Computed values

Crystal & Space group & Method & Drude plasma frequency [eV] & rms band velocity at the Fermi level [×10⁵ m/s] & ρ·λ [×10⁻¹⁶ Ω m²] & ω_p,min [eV] & max. plasma freq. [eV] & ρ × λ (best axis) [×10⁻¹⁶ Ω m²] \\
\hline
InPtTi & P-62m, #189 & DFT-r2SCAN & 2.51 & 4.64 & 38.2 & 0.35 & 4.33 & 13.0 \\
CdPdLi4 & Cmcm, #63 & DFT-r2SCAN & 5.67 & 7.39 & 12.1 & 5.06 & 6.44 & 9.56 \\
Co2Sn5 & C2/c & DFT-r2SCAN & 3.41 & 4.19 & 19.7 & 3.09 & 3.96 & 15.5 \\
TaYbH7 & P2_1/m, #11 & DFT-r2SCAN & 0.53 & 0.90 & 278 & 0.43 & 0.66 & 196 \\